Computed values

Task: estimate the r2SCAN+rVV10 result for PaGa₂NaCl₈ [P2/m, No. 10].
Answer: formation energy -1.7 eV atom⁻¹

Q: What does r2SCAN0 give for MnSbO₂I [P2₁/m, No. 11] (remark: not the ground state)?
A: The magnetization M is 1.0 μB per atom.

Task: estimate the r2SCAN meta-GGA result for PtLa [Cmcm, No. 63].
Answer: shear elastic modulus 21.4 GPa, Young modulus 59.5 GPa, lateral contraction ratio ν 0.39, density 11 g cm⁻³, bulk modulus −V(∂P/∂V) 89.3 GPa and AU 0.71

Task: estimate the r2SCAN meta-GGA result for Ni₅YbSi₃ [Pnma, No. 62].
Answer: size of the spin moment per ytterbium atom with spin-orbit interaction included 0.16 Bohr magnetons

Q: What does r2SCAN+rVV10 give for KAs₂ [C2/m, No. 12]?
A: The density-of-states mass of conduction electrons is 0.26 m_0, the conduction-band effective DOS at 300 K is 3.3e+18 per cm³, the energy separation to the next conduction band is 0.35 eV, the hole mass is 0.57 m_0, the hole DOS effective mass is 0.92 m_0 and the effective valence band density of states (300 K) is 2.2e+19 per cm³.

Q: What does r2SCAN+rVV10 give for CuCeRbSe₃ [Cmcm, No. 63]?
A: The energy above the ground-state hull is 0.0 meV atom⁻¹, the atomization energy per atom is 4.38 eV atom⁻¹ and the density is 5.29 g cm⁻³.

Task: estimate the BEEF-vdW result for a thin (110)-oriented layer of Al₅IrFe₄ (~8 Å thick, outermost Al replaced by In).
Answer: E_vac − EF 4.2 eV

Task: estimate the HSE06 with spin–orbit coupling result for conduction electrons in antiperovskite InY₃C.
Answer: thermoelectric power at 300 K and a carrier density of 1e+18 cm⁻³ -37 μV K⁻¹, thermoelectric power at 300 K and a carrier density of 1e+19 cm⁻³ -39 μV K⁻¹, thermoelectric power at 300 K and a carrier density of 1e+20 cm⁻³ -46 μV K⁻¹ and thermoelectric power at 300 K and a carrier density of 1e+21 cm⁻³ -30 μV K⁻¹

Q: What does r2SCAN meta-GGA give for InAsO₄·H₂O [P-1, No. 2]?
A: The bulk elastic modulus is 52 GPa.

Q: What does r2SCAN with HSE06 band edges give for Al on Zn's site in Zn2Ti3O8 [P4332] (remark: further charges may be stable)?
A: The unpaired electron number in the q = +1 state is 0.00 and the unpaired electron number in the q = 0 state is 1.

Q: What does r2SCAN+U give for NiNa₂O₂ [Cmc2₁, No. 36]?
A: The single-crystal elastic constant C44 is 53.9 GPa, the single-crystal elastic constant C55 is 6.4 GPa and the single-crystal elastic constant C66 is 37.1 GPa.

Task: estimate the r2SCAN+rVV10 result for a (11-1) slab of GaCuTeSe [Cc, No. 9] (Se termination above Ga, from the bulk band edges).
Answer: VBM depth below vacuum 5.0 eV

Task: estimate the r2SCAN meta-GGA result for Au₄AgPdMg₂ [P4/mmm, No. 123].
Answer: Vzz(Pd) -6.24 ×10²¹ V/m², electric field gradient asymmetry η at the palladium nucleus 0.00, Pd quadrupolar coupling constant CQ (absolute value) 99.6 MHz, highest ν_NQR(Pd) 29.9 MHz, Vzz(Ag) -5.62 ×10²¹ V/m² and electric field gradient asymmetry η at the silver nucleus 0.00

Q: What does HSE06 hybrid DFT give for NbInEuBaO₆ [F-43m, No. 216]?
A: The calculated smallest valence-to-conduction band separation at the same k-point is 2.87 eV.

Q: What does r2SCAN with spin–orbit coupling give for MnBa₂As₂ [Ibam, No. 72]?
A: The magnetocrystalline anisotropy energy per unit volume is 0.014 MJ/m³ and the MAE is 0.014 meV per magnetic atom.

Task: estimate the r2SCAN meta-GGA result for CuIrCa₂ [Amm2, No. 38].
Answer: CIELAB lightness L* 76, color coordinate a* 1, colour coordinate b* 7 and metric chroma C*ab 7